Calculated properties

Formula & Functional & Remark & Result \\
\hline
P$\bar{4}$3m Cu$_3$TaSe$_4$(110)/F$\bar{4}$3m ScPtSb(110) interface & r²SCAN+rVV10 & - & ideal work of separation 1.06 J/m2; shortest distance across the interface 2.46 Å \\
P63/mmc Zr(10-11) on P42/nmc Nb4O5(201) & r²SCAN+rVV10 & - & ideal work of separation 3.09 J/m2; shortest distance across the interface 2.03 Å; Φ(Zr) − Φ(Nb$_4$O$_5$) 0.09 eV \\
Fm$\bar{3}$m Cu(100)/P4mm PbTiO$_3$(100) interface & r²SCAN+rVV10 & this method failed a lab check: work of separation & ideal work of separation 1.35 J/m2 \\
Pnma CaSnO3(001) on Fd-3m Co3O4(110), fit 2 & r²SCAN+rVV10 & - & ideal work of separation 2.56 J/m2; shortest distance across the interface 1.85 Å; dipole-induced potential shift at the interface -1.07 eV \\
Fd-3m PrMg2(100) on P-4m2 Ga2AsP(001) [zincblende (100)] & r²SCAN+rVV10 & this method failed a lab check: work of separation & ideal work of separation 2.08 J/m2 \\
I4/mmm VNi$_3$(101)/F$\bar{4}$3m AlAs(110) interface, fit 2 & r²SCAN+rVV10 & this method failed a lab check: work of separation & ideal work of separation 3.40 J/m2 \\
Fm$\bar{3}$m CaF$_2$(111)/P$\bar{3}$m1 Nd$_2$O$_3$(0001) interface & r²SCAN+rVV10 & - & ideal work of separation 1.54 J/m2; shortest distance across the interface 2.39 Å; dipole-induced potential shift at the interface 0.377 eV \\
Fm$\bar{3}$m Al(100)/Pm$\bar{3}$m Fe$_4$N(100) interface & r²SCAN+rVV10 & - & ideal work of separation 4.09 J/m2; shortest distance across the interface 2.43 Å; Φ(Al) − Φ(Fe$_4$N) 0.190 eV \\
I$\bar{4}$2m Cu$_2$CdGeSe$_4$(001)/Fm$\bar{3}$m LiI(100) interface & r²SCAN+rVV10 & - & ideal work of separation 0.420 J/m2; shortest distance across the interface 2.70 Å; dipole-induced potential shift at the interface 0.570 eV \\
Fm$\bar{3}$m TaC(100)/Pm$\bar{3}$m ThRh$_3$(100) interface & r²SCAN+rVV10 & - & ideal work of separation 4.33 J/m2; shortest distance across the interface 2.04 Å; Φ(TaC) − Φ(ThRh$_3$) -1.15 eV \\
I$\bar{4}$2d AgInSe$_2$(110)/I$\bar{4}$2d AgGaTe$_2$(110) interface & r²SCAN+rVV10 & - & work of separation W$_{sep}$ 0.87 J/m2; minimum film–substrate interatomic distance 2.43 Å; dipole-induced energy shift at the interface 0.20 eV \\
Fm$\bar{3}$m Rb$_2$S(111)/P$\bar{3}$m1 Pr$_2$O$_2$Se(0001) interface & r²SCAN+rVV10 & - & ideal work of separation 0.26 J/m2; shortest distance across the interface 2.90 Å; dipole-induced potential shift at the interface -1.33 eV \\
CuAu(101) on MgGa2O4(001) (spinel structure) & r²SCAN+rVV10 & this method failed a lab check: a work of adhesion's change between two substrates & ideal work of separation 0.67 J/m2; work of adhesion (capped at twice the metal surface energy) 0.67 J/m2; equilibrium wetting angle θ$_{eq}$ 122 degrees \\
P63/mcm Zr5Si3(10-10) on Pm-3m HoTl(100) & r²SCAN+rVV10 & - & ideal work of separation 3.09 J/m2; shortest distance across the interface 2.91 Å; Φ(Zr$_5$Si$_3$) − Φ(HoTl) 0.40 eV \\
Fm$\bar{3}$m MgSe(100)/Pca2$_1$ Bi$_2$MoO$_6$(100) interface & r²SCAN+rVV10 & - & ideal work of separation 1.10 J/m2; shortest distance across the interface 1.96 Å; dipole-induced potential shift at the interface -0.513 eV \\
P6$_3$/mmc LaSeF(0001)/P6$_3$/mmc MoSe$_2$(0001) interface & r²SCAN+rVV10 & - & ideal work of separation 0.223 J/m2; shortest distance across the interface 3.37 Å; dipole-induced potential shift at the interface -0.0835 eV \\
Fm$\bar{3}$m Ag(100)/Fm$\bar{3}$m SrO(100) interface & r²SCAN+rVV10 & this method failed a lab check: work of separation & ideal work of separation 0.686 J/m2 \\
P63/mmc Re(10-10) on Fm-3m TiN(100) & r²SCAN+rVV10 & - & ideal work of separation 2.60 J/m2; shortest distance across the interface 2.07 Å; Φ(Re) − Φ(TiN) 2.06 eV \\
P$\bar{3}$m1 Ba$_5$Nb$_4$O$_{15}$(0001)/P$\bar{3}$m1 TiS$_2$(0001) interface & r²SCAN+rVV10 & - & ideal work of separation 0.387 J/m2; shortest distance across the interface 3.33 Å; dipole-induced potential shift at the interface -0.831 eV \\
Ta(110) on top of HfN(001) (rock salt structure) & r²SCAN+rVV10 & - & ideal work of separation 3.31 J/m2; work of adhesion (capped at twice the metal surface energy) 3.31 J/m2; equilibrium wetting angle θ$_{eq}$ 81.0 degrees; interfacial spacing d 2.23 Å \\
Ir(111) on top of Sb$_2$O$_3$(100) (valentinite structure) & r²SCAN+rVV10 & this method failed a lab check: a work of adhesion's change between two substrates & ideal work of separation 0.86 J/m2; work of adhesion (capped at twice the metal surface energy) 0.86 J/m2; equilibrium wetting angle θ$_{eq}$ 135 degrees \\
Pnma ThSe2(100) on Pnnm RuSb2(110) & r²SCAN+rVV10 & - & ideal work of separation 1.10 J/m2; shortest distance across the interface 2.56 Å; dipole-induced potential shift at the interface 1.11 eV \\
Pm$\bar{3}$m BaNbO$_3$(100)/F$\bar{4}$3m InP(100) interface, fit 2 & r²SCAN+rVV10 & this method failed a lab check: work of separation & ideal work of separation 1.35 J/m2 \\
Ti(0001) on top of LaScO$_3$(100) (orthorhombic perovskite structure) & r²SCAN+rVV10 & this method failed a lab check: a work of adhesion's change between two substrates & ideal work of separation 2.28 J/m2; work of adhesion (capped at twice the metal surface energy) 2.28 J/m2; equilibrium wetting angle θ$_{eq}$ 93.0 degrees \\
R$\bar{3}$m YOF(0001)/P$\bar{1}$ Bi$_4$O$_7$(010) interface & r²SCAN+rVV10 & - & ideal work of separation 0.29 J/m2; shortest distance across the interface 2.98 Å; dipole-induced potential shift at the interface 0.14 eV \\
I4/mmm Sr$_3$Ti$_2$O$_7$(001)/P6$_3$/mmc WSe$_2$(0001) interface & r²SCAN+rVV10 & - & ideal work of separation 0.417 J/m2; shortest distance across the interface 3.29 Å; dipole-induced potential shift at the interface -0.419 eV \\
Pa-3 CuS2(100) on Fm-3m LiH(100) & r²SCAN+rVV10 & this method failed a lab check: work of separation & ideal work of separation 0.360 J/m2 \\
I4$_1$/amd Sn(100)/P6$_3$/mmc V$_2$AlC(0001) interface, fit 4 & r²SCAN+rVV10 & - & ideal work of separation 3.49 J/m2; shortest distance across the interface 2.64 Å; Φ(Sn) − Φ(V$_2$AlC) -0.594 eV \\
P6$_3$mc ZnS(10$\bar{1}$0) [4H polytype]/C222$_1$ Y$_3$TaO$_7$(110) interface & r²SCAN+rVV10 & - & ideal work of separation 0.99 J/m2; shortest distance across the interface 1.94 Å; dipole-induced potential shift at the interface 1.15 eV \\
Ag(111) on top of Ta-terminated TaB$_2$(0001) (aluminium diboride structure) & r²SCAN+rVV10 & - & ideal work of separation 3.23 J/m2; work of adhesion (capped at twice the metal surface energy) 2.48 J/m2; equilibrium wetting angle θ$_{eq}$ 0 degrees; interfacial spacing d 2.47 Å \\
Pmn2$_1$ Cu$_2$HgSiSe$_4$(110)/R3m MoS$_2$(0001) interface & r²SCAN+rVV10 & - & ideal work of separation 0.24 J/m2; shortest distance across the interface 3.20 Å; dipole-induced potential shift at the interface -0.10 eV \\
Pbam Y$_4$C$_5$(010)/C2/c Y$_2$GeO$_5$(20$\bar{1}$) interface & r²SCAN+rVV10 & this method failed a lab check: work of separation & ideal work of separation 1.70 J/m2 \\